KRbCl2 [Fm-3m]
functional: HSE06+BSE
ground-state direct-exciton binding energy: 0.814 eV
optical gap (lowest bright exciton): 5.512 eV
n(589 nm) with excitonic effects: 1.762

Al2VCl8 [C2/c], at 300 K
functional: r2SCAN+U+rVV10
size of cubic forces relative to harmonic forces in per cent for classical thermal motion: 20
4ph percentage of the scattering rate of heat-carrying modes: 18
coherences' conductivity κC as a percentage of total lattice thermal conductivity: 19